Compound & Symmetry & Functional & Remark & Result \\
\hline
PrTiO2S & P4/mmm & MACE-MPA-0 (machine-learned potential) & not the ground state & volume of the unit cell (5 atoms) 75.53 Å³ \\
C8H18Cl2N2PtS2 & P-1 & r²SCAN+rVV10 & - & volume of the unit cell 700.9 Å³; number of formula units Z 2 \\
Al1 In1 P1 Sb1 & Pmm2 & r2SCAN & - & volume of the unit cell 217.2 Å³; number of formula units Z 2 \\
Bi2 Co3 Te2 & C2/m & MACE-MPA-0 (machine-learned potential) & - & volume of the unit cell (28 atoms) 640.9 Å³ \\
SnPbGe3Si3 & Pm & SevenNet-0 (machine-learned potential) & - & volume of the unit cell (8 atoms) 208.4 Å³ \\
Te6 Zr5 & P$\bar{3}$m1 & r2SCAN & - & volume of the unit cell (33 atoms) 864.6 Å³; volume per atom 26.20 Å³ \\
Na$_{2}$WO$_{4}$ (sodium tungstate) & Fd$\bar{3}$m & PBE & - & volume of the unit cell 791.7 Å³; number of atoms in the cell 56; volume per atom 14.14 Å³ \\
F8 Mn3 Zn1 & C222 & r²SCAN+U & - & volume of the unit cell 349.4 Å³; number of atoms in the cell 24; volume per atom 14.56 Å³ \\
BiSb (bismuth antimonide) & P6$_{3}$mc & PBEsol & - & volume of the unit cell (4 atoms) 160.2 Å³ \\
ordered Al$_{0.5}$Ga$_{0.5}$N & P3m1 & PBEsol & - & volume of the unit cell (8 atoms) 87.32 Å³; volume per atom 10.91 Å³ \\
Au1 La1 Pd1 Sn2 & P2$_{1}$/m & PBEsol & - & volume of the unit cell (10 atoms) 228.3 Å³; volume per atom 22.83 Å³ \\
TaMoWReSe8 & Pmm2 & r²SCAN+D3(BJ) & - & volume of the unit cell (12 atoms) 246.5 Å³ \\
Au1 In1 Pd1 Zr1 & F$\bar{4}$3m & TM & - & volume of the unit cell 292.9 Å³; number of formula units Z 4 \\
Ca1 Sb1 Sr1 & I4/mmm & r²SCAN+SOC & - & volume of the unit cell 414.8 Å³; number of formula units Z 4 \\
Na5Dy4Si4O16F & I-4 & r2SCAN & - & volume of the unit cell 718.2 Å³; number of formula units Z 2 \\
Ir2 Sc4 Si1 & R$\bar{3}$m & r2SCAN & - & volume of the unit cell (hexagonal axes) 394.6 Å³; number of atoms in the cell 21 \\
O14 Tl3 V5 & P31m & r2SCAN & - & volume of the unit cell (22 atoms) 338.6 Å³; volume per atom 15.39 Å³ \\
Na4 Se4 Sn1 & P$\bar{4}$2$_{1}$c & PET-MAD-S 1.6 (machine-learned potential) & - & volume of the unit cell (18 atoms) 486.2 Å³ \\
Ba3 Ge2 O9 Si1 & R$\bar{3}$m & HSE06 & - & volume of the unit cell (hexagonal axes) 570.2 Å³; number of formula units Z 3 \\
Ca16ON8F7 & P-1 & HSE06 & - & volume of the unit cell (32 atoms) 490.9 Å³ \\
C9 Si1 Sn2 & P3m1 & HSE06 & - & volume of the unit cell (12 atoms) 117.2 Å³; volume per atom 9.765 Å³ \\
Ca1 Pb3 & Pm$\bar{3}$m & MACE-MPA-0 (machine-learned potential) & - & volume of the unit cell 121.4 Å³; number of atoms in the cell 4 \\
Ag1 Bi2 In1 & P$\bar{6}$m2 & SCAN & - & volume of the unit cell 226.3 Å³; number of atoms in the cell 8 \\
MoRuSi & F-43m & PBEsol & - & volume of the unit cell 190.4 Å³; number of formula units Z 4; volume per atom 15.87 Å³ \\